Computed values

Mg3Ga2Se6 (R3), electrons; r2SCAN + SOC; Seebeck coefficient at 900 K (doping 1e+18 per cm³): -473 μV/K; Seebeck coefficient at 900 K (doping 1e+19 per cm³): -280 μV/K; Seebeck coefficient at 900 K (doping 1e+20 per cm³): -116 μV/K
magnesium mercury sulfide MgHg<sub>2</sub>S<sub>3</sub> (#44), holes; HSE06 + SOC; Seebeck coefficient at 900 K (doping 1e+18 per cm³): 714 μV/K; Seebeck coefficient at 900 K (doping 1e+19 per cm³): 516 μV/K; Seebeck coefficient at 900 K (doping 1e+20 per cm³): 323 μV/K; Seebeck coefficient at 900 K (doping 1e+21 per cm³): 152 μV/K
barium zirconium oxide Ba<sub>6</sub>ZrO<sub>8</sub> (#225), holes; r2SCAN + SOC; Seebeck coefficient at 900 K (doping 1e+18 per cm³): 829 μV/K; Seebeck coefficient at 900 K (doping 1e+19 per cm³): 631 μV/K; Seebeck coefficient at 900 K (doping 1e+20 per cm³): 433 μV/K; Seebeck coefficient at 900 K (doping 1e+21 per cm³): 239 μV/K
In<sub>2</sub>TeS<sub>2</sub> (#109), holes; HSE06 + SOC; Seebeck coefficient at 900 K (doping 1e+18 per cm³): 776 μV/K; Seebeck coefficient at 900 K (doping 1e+19 per cm³): 577 μV/K; Seebeck coefficient at 900 K (doping 1e+20 per cm³): 380 μV/K; Seebeck coefficient at 900 K (doping 1e+21 per cm³): 188 μV/K
KSbF6 (P42/mcm), holes; HSE06 + SOC (remark: The holes are so heavy that they may hop rather than move in bands, which the calculation assumes); Seebeck coefficient at 900 K (doping 1e+18 per cm³): 920 μV/K; Seebeck coefficient at 900 K (doping 1e+19 per cm³): 721 μV/K; Seebeck coefficient at 900 K (doping 1e+20 per cm³): 523 μV/K; Seebeck coefficient at 900 K (doping 1e+21 per cm³): 326 μV/K
BiSbF<sub>8</sub> (#11), electron transport; r2SCAN + SOC; Seebeck coefficient at 900 K (doping 1e+18 per cm³): -647 μV/K; Seebeck coefficient at 900 K (doping 1e+19 per cm³): -449 μV/K; Seebeck coefficient at 900 K (doping 1e+20 per cm³): -257 μV/K; Seebeck coefficient at 900 K (doping 1e+21 per cm³): -97 μV/K
magnesium cadmium oxide Mg<sub>2</sub>CdO<sub>3</sub> (#164), electron transport; HSE06 + SOC; Seebeck coefficient at 900 K (doping 1e+18 per cm³): -495 μV/K; Seebeck coefficient at 900 K (doping 1e+19 per cm³): -299 μV/K; Seebeck coefficient at 900 K (doping 1e+20 per cm³): -126 μV/K
In2TiO5 (Cmcm), holes; r2SCAN + SOC; Seebeck coefficient at 900 K (doping 1e+18 per cm³): 792 μV/K; Seebeck coefficient at 900 K (doping 1e+19 per cm³): 593 μV/K; Seebeck coefficient at 900 K (doping 1e+20 per cm³): 395 μV/K; Seebeck coefficient at 900 K (doping 1e+21 per cm³): 202 μV/K